Calculated properties

When YbB2O4 in Pbcn is calculated with r2SCAN, the vibrational entropy (50 K) is 13.3 J/(mol K), the vibrational entropy (100 K) is 40.6 J/(mol K), the vibrational entropy (200 K) is 87.5 J/(mol K), the vibrational entropy (298 K) is 125.3 J/(mol K), the vibrational entropy (600 K) is 213.5 J/(mol K) and the vibrational entropy (1000 K) is 291.9 J/(mol K).
When delta-AlO(OH) in Pmn21, orthorhombic is calculated with r2SCAN, the vibrational entropy (50 K) is 0.4 J/(mol K), the vibrational entropy (100 K) is 2.8 J/(mol K), the vibrational entropy (200 K) is 16.8 J/(mol K), the vibrational entropy (298 K) is 33.6 J/(mol K), the vibrational entropy (600 K) is 78.4 J/(mol K) and the vibrational entropy (1000 K) is 120.0 J/(mol K). In the lab, AlO(OH) (diaspore, Pnma) shows a standard entropy of 8.43 cal/(mol K) (298 K).
When A15 V3Pt in Pm-3n is calculated with r2SCAN, the vibrational entropy (50 K) is 7.2 J/(mol K), the vibrational entropy (100 K) is 31.6 J/(mol K), the vibrational entropy (200 K) is 80.8 J/(mol K), the vibrational entropy (298 K) is 116.0 J/(mol K), the vibrational entropy (600 K) is 182.8 J/(mol K) and the vibrational entropy (1000 K) is 233.2 J/(mol K).
When Ba3GeS5 in I4/mcm, tetragonal is calculated with r²SCAN+rVV10, the vibrational entropy (50 K) is 49.5 J/(mol K), the vibrational entropy (100 K) is 131.4 J/(mol K), the vibrational entropy (200 K) is 252.0 J/(mol K), the vibrational entropy (298 K) is 333.0 J/(mol K), the vibrational entropy (600 K) is 484.2 J/(mol K) and the vibrational entropy (1000 K) is 596.7 J/(mol K).